Computed values

Calculations on Pm-3m BaZrO3(100) on P4/nmm LaSF(001) with r2SCAN+rVV10 yield a work of separation of 1.11 J/m², a shortest distance across of 2.65 Å and an interface dipole of -1.50 eV.